{"formula": "GaO6PdTe", "sg": "C2/c", "case": "at 300 K", "xc": "r²SCAN", "median free path (heat carriers) [nm]": 55, "median speed (heat carriers) [km/s]": 3.2, "median lifetime (heat carriers) [ps]": 16}
{"formula": "CuPS3", "sg": "P42/mnm", "case": "at 300 K", "xc": "r²SCAN", "median free path (heat carriers) [nm]": 93, "median speed (heat carriers) [km/s]": 2.3, "median lifetime (heat carriers) [ps]": 41}
{"formula": "Zn4Be3Si3O12S", "sg": "P-43n", "case": "at 300 K", "xc": "r²SCAN", "median free path (heat carriers) [nm]": 270, "median speed (heat carriers) [km/s]": 3.6, "median lifetime (heat carriers) [ps]": 55}
{"formula": "CoCu2O3", "sg": "Pmmn", "case": "at 600 K", "xc": "r2SCAN+U", "median free path (heat carriers) [nm]": 22, "median speed (heat carriers) [km/s]": 2.8, "median lifetime (heat carriers) [ps]": 6.9}
{"formula": "Ag2CuS4Ta", "sg": "Pmn21", "case": "at 300 K", "xc": "r²SCAN", "median free path (heat carriers) [nm]": 13, "median speed (heat carriers) [km/s]": 1.3, "median lifetime (heat carriers) [ps]": 8.3}
{"formula": "Al2CO", "sg": "R-3m", "case": "at 300 K", "xc": "r²SCAN", "median free path (heat carriers) [nm]": 17, "median speed (heat carriers) [km/s]": 5.2, "median lifetime (heat carriers) [ps]": 3.3}
{"formula": "VRhAs", "sg": "Pnma", "case": "at 600 K", "xc": "r²SCAN", "median free path (heat carriers) [nm]": 16, "median speed (heat carriers) [km/s]": 2.9, "median lifetime (heat carriers) [ps]": 5.0}
{"formula": "Be3Mn4O12SeSi3", "sg": "P-43n", "case": "at 600 K", "xc": "r2SCAN+U", "median free path (heat carriers) [nm]": 77, "median speed (heat carriers) [km/s]": 3.1, "median lifetime (heat carriers) [ps]": 15}